Calculated properties

Cr₁₃Mn₃ (Amm2, no. 38) by r2SCAN => μ0M 0.045 T, DOS spin polarization at EF 12 %